Computed values

compound; space group; theory; max. principal κ_L (300 K, BTE, r2SCAN) [W m-1 K-1]
Al7Sn2GeSiSb7; P3m1; r²SCAN+rVV10; 40.37
O6Sn2Zr; Pbcn; r2SCAN; 13.69